First-principles data

r²SCAN predicts that Y6AsP2Se3 in C2/m has a single-crystal elastic constant C46 of -9.1 GPa.
r²SCAN gives Cs2AgCaF6 in P4/mmm a number of electrons in occupied 5p states per Cs atom of 5.9, a mean energy of the filled cesium 5p states measured from the Fermi level of -6.42 eV, a number of electrons in occupied 4d states per Ag atom of 9.3, a mean energy of the filled silver 4d states measured from the Fermi level of -2.85 eV, a number of electrons in occupied 2p states per F atom of 5.8 and a mean energy of the filled fluorine 2p states measured from the Fermi level of -3.05 eV.
WC predicts that RhTiLiGe in F-43m has a lowest Γ-point phonon frequency excluding acoustic modes (imaginary reported as negative) of 197.2 cm^-1.
r²SCAN predicts that NiMoNb6 in I4/mmm has a rigidity modulus of 59.3 GPa, a Young modulus of 161 GPa, a Poisson ratio of 0.36, a ρ of 8.78 g/cm³, a bulk modulus B of 191 GPa and a universal anisotropy factor AU of 0.06.
HSE06 predicts that the (101) surface plane of CuYS2 in Pnma (outermost layer S, subsurface Cu, from the bulk band edges) has a surface electron affinity χ of 3.47 eV.
r2SCAN with HSE06 band edges gives an YAs/Cd2SeTe(110) Schottky junction (remark: this method failed a lab check: a barrier's change between two contacts on one III–V crystal; this method failed a lab check: a barrier's change between two nitrides or other such compounds on Si or Ge) a Schottky barrier to the conduction band of -0.240 eV and a Schottky barrier to the valence band of 1.34 eV.
r2SCAN+U gives Mn3O10Se3 in C2/m a K/G of 1.87, a speed of longitudinal sound waves of 4.31 km/s, a S-wave velocity VS of 2.40 km/s, an average sound speed v_avg of 2.68 km/s, a θD of 331 K and a minimum phonon thermal conductivity of 0.88 W/m-K.
r²SCAN gives TaMo7Ge8Si8 in P4mm a bulk modulus K of 183 GPa.